Simulation summary

## AgCuIn (I4mm)
WC results
unit cell volume: 99.95 Å³
number of formula units Z: 2

## Sc2BiSbTe6 (Pm)
PET-OMat-S+D3(BJ) (machine-learned potential) results
cell volume (Z = 1): 302.5 Å³

## La2PtAu (P4/mmm)
DFT-HSE06 results
volume of the conventional unit cell (Z = 1): 102.9 Å³
volume per atom: 25.73 Å³

## α-lithium oxide
DFT-r2SCAN results
volume of the unit cell (12 atoms): 95.64 Å³